Simulation summary

tetragonal Zr2CrGe2 [P4/mbm, #127] was studied in r²SCAN (remark: the magnetic order is undecided), where its magnetic moment equals 0.00 μB/formula unit.
Within r2SCAN+rVV10, rhombohedral KPd2Se3 [R-3m, #166] is found to have a magnetic moment of 0.00 μB/formula unit.
Within r²SCAN, Zr2TaSn2C2 [P-3m1] is found to have a magnetic moment of 0.00 μB/formula unit.
monoclinic CsRb2Ag2GaSeS3 [P21/c, #14] was studied in r2SCAN+rVV10, where its magnetic moment equals 0.00 μB/formula unit.
tetragonal CaMo2O4 [I41/amd, #141] was studied in LDA, where its magnetic moment equals 0.00 μB/formula unit.
Cu5Sn2Te7 [C2] was studied in r2SCAN+rVV10, where its magnetic moment equals 0.00 μB/formula unit.
K2InCoO4 [Cm] was studied in r²SCAN, where its magnetic moment equals 0.00 μB/formula unit.
hexagonal ThBeSn [P63/mmc, #194] was studied in r²SCAN, where its magnetic moment equals 0.00 μB/formula unit.
Sr2CrReO6 [Fm-3m] was studied in PBEsol (remark: doubtful), where its magnetic moment equals 1.0 μB/formula unit.
hexagonal TiCoGe [P-62m, #189] was studied in optB88-vdW, where its magnetic moment equals 0.32 μB/formula unit.
Within r2SCAN+rVV10, orthorhombic CdIn2Zr2S8 [C2221, #20] is found to have a magnetic moment of 0.00 μB/formula unit.
La3MoS6 [P21/c] was studied in r2SCAN+rVV10, where its magnetic moment equals 0.00 μB/formula unit.